Simulation summary

Calculations on Mo2 S2 Se1 Te1 (space group #156) ((0001) biaxial strain, ε = -3%) with HSE06@PBE yield a theoretical band gap E$_{g}$ of 1.0 eV.

Calculations on strontium zincate (space group #62) with r2SCAN meta-GGA yield an ε$_{∞}$ (r2SCAN) of 3.88.

Calculations on ordered InI$_{0.5}$Br$_{0.5}$ (space group #38) (periodic 3/3 multilayer) with HSE06@PBE yield a theoretical band gap E$_{g}$ of 1.2 eV.

With EAM (force field), we obtain for D022 titanium trialuminide (at 9 GPa) (remark: doubtful: it relaxed to a cell whose proportions differ from the given one's by over 8%) a mean atomic volume of 16 Å3/atom.